compound	space group	functional	remark	result	expt.
RuIrO4 (ruthenium iridium oxide)	No. 109	r2SCAN	-	maximum on-site magnetic moment 0.68 Bohr magnetons; magnetization 0.00 T; magnitude of the spin polarisation of the Fermi-level density of states 0.0 %; ferromagnetic stabilization energy relative to the lowest competing magnetic order -34.5 meV per magnetic atom	-
MnPt2Be	P4/mmm	r2SCAN	-	maximum on-site magnetic moment 4.01 Bohr magnetons; magnetization 0.00 T; magnitude of the spin polarisation of the Fermi-level density of states 0.0 %; ferromagnetic stabilization energy relative to the lowest competing magnetic order -219 meV per magnetic atom	-
protactinium(IV) chloride (PaCl4)	No. 141	r²SCAN+rVV10	-	maximum on-site magnetic moment 0.92 Bohr magnetons; magnetization 0.00 T; ferromagnetic stabilization energy relative to the lowest competing magnetic order -3 meV per magnetic atom	-
MnFe2B (manganese iron boride)	No. 62	PBE	-	maximum on-site magnetic moment 1.77 Bohr magnetons; magnetization 1.19 T; magnitude of the spin polarisation of the Fermi-level density of states 62 %; ferromagnetic stabilization energy relative to the lowest competing magnetic order 0.0 meV per magnetic atom	-
GdNi2Ir3 intermetallic	No. 191	r2SCAN	-	maximum on-site magnetic moment 7.03 Bohr magnetons; magnetization 0.85 T; magnitude of the spin polarisation of the Fermi-level density of states 1 %; ferromagnetic stabilization energy relative to the lowest competing magnetic order 3 meV per magnetic atom	-
Li2ZrTiO4 (lithium zirconium titanium oxide)	No. 119	r2SCAN	-	maximum on-site magnetic moment 0.84 Bohr magnetons; magnetization 0.00 T; magnitude of the spin polarisation of the Fermi-level density of states 0.0 %; ferromagnetic stabilization energy relative to the lowest competing magnetic order -155 meV per magnetic atom	-
TlCrSn2Se6 (thallium chromium tin selenide)	No. 12	r²SCAN+rVV10	the magnetic order is undecided	maximum on-site magnetic moment 2.92 Bohr magnetons; magnetization 0.00 T; magnitude of the spin polarisation of the Fermi-level density of states 0.0 %; ferromagnetic stabilization energy relative to the lowest competing magnetic order -1 meV per magnetic atom	-
K2Cu3RhO6 (potassium copper rhodium oxide)	No. 166	r2SCAN	the magnetic order is undecided	maximum on-site magnetic moment 0.52 Bohr magnetons; magnetization 0.17 T; magnitude of the spin polarisation of the Fermi-level density of states 31 %; ferromagnetic stabilization energy relative to the lowest competing magnetic order 0.0 meV per magnetic atom	-
KCo2F6 (potassium cobalt fluoride)	No. 31	r²SCAN+U	-	maximum on-site magnetic moment 3.06 Bohr magnetons; magnetization 0.09 T; ferromagnetic stabilization energy relative to the lowest competing magnetic order -105 meV per magnetic atom	-
GaCr2WO8 (gallium chromium tungsten oxide)	No. 44	r²SCAN+U	the magnetic order is undecided	maximum on-site magnetic moment 2.28 Bohr magnetons; magnetization 0.48 T; ferromagnetic stabilization energy relative to the lowest competing magnetic order 0.0 meV per magnetic atom	-
half-Heusler TiRuSb	F-43m	r2SCAN	-	maximum on-site magnetic moment 0.55 Bohr magnetons; magnetization 0.18 T; magnitude of the spin polarisation of the Fermi-level density of states 48 %; ferromagnetic stabilization energy relative to the lowest competing magnetic order 15 meV per magnetic atom	-
rubidium copper trichloride (RbCuCl3)	No. 60	PBE	-	maximum on-site magnetic moment 0.51 Bohr magnetons; magnetization 0.00 T; ferromagnetic stabilization energy relative to the lowest competing magnetic order -6 meV per magnetic atom	-
cubic double perovskite Sr2NiOsO6	-	r2SCAN	-	maximum on-site magnetic moment 1.73 Bohr magnetons; magnetization 0.39 T; magnitude of the spin polarisation of the Fermi-level density of states 100 %; ferromagnetic stabilization energy relative to the lowest competing magnetic order 42 meV per magnetic atom	-
RbFeSe2	I-42d	r²SCAN+rVV10	-	maximum on-site magnetic moment 3.44 Bohr magnetons; magnetization 0.00 T; ferromagnetic stabilization energy relative to the lowest competing magnetic order -461 meV per magnetic atom	RbFeSe2 (C2/c): ordered moment 2.66 μB (for Fe, moment perpendicular to chain)
V3Co2N	P4132	PBEsol	-	maximum on-site magnetic moment 1.02 Bohr magnetons; magnetization 0.39 T; magnitude of the spin polarisation of the Fermi-level density of states 18 %; ferromagnetic stabilization energy relative to the lowest competing magnetic order 13 meV per magnetic atom	-
wurtzite manganous oxide	-	PBE	-	maximum on-site magnetic moment 3.67 Bohr magnetons; magnetization 0.00 T; ferromagnetic stabilization energy relative to the lowest competing magnetic order -347 meV per magnetic atom	MnO (Fm-3m): ordered moment 5 μB (for Mn, neutron diffraction)
KVTe2	P21/m	PBE	-	maximum on-site magnetic moment 1.99 Bohr magnetons; magnetization 0.20 T; ferromagnetic stabilization energy relative to the lowest competing magnetic order 1.1 meV per magnetic atom	-
UTa2WC4	P63/mmc	r2SCAN	the magnetic order is undecided	maximum on-site magnetic moment 0.94 Bohr magnetons; magnetization 0.00 T; magnitude of the spin polarisation of the Fermi-level density of states 0.0 %; ferromagnetic stabilization energy relative to the lowest competing magnetic order -1 meV per magnetic atom	-
CaMgCo2H6 (calcium magnesium cobalt hydride)	No. 123	r2SCAN	-	maximum on-site magnetic moment 1.27 Bohr magnetons; magnetization 0.00 T; ferromagnetic stabilization energy relative to the lowest competing magnetic order -341 meV per magnetic atom	-
cerium monosulfide (CeS)	No. 225	r2SCAN	-	maximum on-site magnetic moment 1.03 Bohr magnetons; magnetization 0.00 T; magnitude of the spin polarisation of the Fermi-level density of states 0.0 %; ferromagnetic stabilization energy relative to the lowest competing magnetic order -13 meV per magnetic atom	ordered moment 0.57 μB (cubic, for Ce, 4.2 K)
Mn3NiC (manganese nickel carbide)	No. 221	r2SCAN	-	maximum on-site magnetic moment 2.93 Bohr magnetons; magnetization 0.00 T; magnitude of the spin polarisation of the Fermi-level density of states 0.0 %; ferromagnetic stabilization energy relative to the lowest competing magnetic order -28 meV per magnetic atom	-
RbMnH3 (rubidium manganese hydride)	No. 166	r²SCAN+rVV10	-	maximum on-site magnetic moment 3.37 Bohr magnetons; magnetization 0.00 T; ferromagnetic stabilization energy relative to the lowest competing magnetic order -75.6 meV per magnetic atom	-
CoMnF4 (cobalt manganese fluoride)	No. 8	r²SCAN+U	-	maximum on-site magnetic moment 4.27 Bohr magnetons; magnetization 0.00 T; ferromagnetic stabilization energy relative to the lowest competing magnetic order -14 meV per magnetic atom	-
strontium mononitride (SrN)	No. 12	r²SCAN+rVV10	-	maximum on-site magnetic moment 0.24 Bohr magnetons; magnetization 0.00 T; ferromagnetic stabilization energy relative to the lowest competing magnetic order -66 meV per magnetic atom	-
LiMnTiI6 (lithium manganese titanium iodide)	No. 146	r²SCAN+U+rVV10	the magnetic order is undecided	maximum on-site magnetic moment 4.61 Bohr magnetons; magnetization 0.23 T; ferromagnetic stabilization energy relative to the lowest competing magnetic order 0.0 meV per magnetic atom	-
cubic Laves phase LuCo2	No. 227	r2SCAN	-	maximum on-site magnetic moment 1.50 Bohr magnetons; magnetization 0.58 T; magnitude of the spin polarisation of the Fermi-level density of states 69 %; ferromagnetic stabilization energy relative to the lowest competing magnetic order 63 meV per magnetic atom	-
FeCoP (iron cobalt phosphide)	No. 62	r2SCAN	-	maximum on-site magnetic moment 2.15 Bohr magnetons; magnetization 0.78 T; magnitude of the spin polarisation of the Fermi-level density of states 42 %; ferromagnetic stabilization energy relative to the lowest competing magnetic order 33 meV per magnetic atom	-
Y2H3O	No. 115	r2SCAN	-	maximum on-site magnetic moment 0.03 Bohr magnetons; magnetization 0.05 T; magnitude of the spin polarisation of the Fermi-level density of states 6 %	-
Mg2MnWO6 (magnesium manganese tungsten oxide)	No. 146	r²SCAN+U	-	maximum on-site magnetic moment 4.10 Bohr magnetons; magnetization 0.00 T; ferromagnetic stabilization energy relative to the lowest competing magnetic order -3 meV per magnetic atom	-
KCo2TeO6	No. 182	r²SCAN+rVV10	-	maximum on-site magnetic moment 2.54 Bohr magnetons; magnetization 0.00 T; ferromagnetic stabilization energy relative to the lowest competing magnetic order -1 meV per magnetic atom	-
MnVSiO4	No. 74	r²SCAN+U	-	maximum on-site magnetic moment 4.17 Bohr magnetons; magnetization 0.00 T; ferromagnetic stabilization energy relative to the lowest competing magnetic order -210 meV per magnetic atom	-
Li4Co3O7 (lithium cobalt oxide)	No. 8	r²SCAN+U	-	maximum on-site magnetic moment 0.72 Bohr magnetons; magnetization 0.00 T; ferromagnetic stabilization energy relative to the lowest competing magnetic order 0.0 meV per magnetic atom	-